{"compound": "FeCo2Ga", "space_group": "Fm-3m", "system": "-1.5% uniaxial strain along [111]", "method": "DFT (r2SCAN)", "density of states within about 0.2 eV of the Fermi level [states/eV per atom]": 0.377, "mean Fermi velocity [10⁵ m/s]": 5.075, "spin polarisation near the Fermi level [%]": -2.68, "largest spin moment on one atom [μB]": 2.955, "energy relative to the unstrained cell [meV/atom]": 2.972, "uniaxial stress, positive in tension [GPa]": -5.828}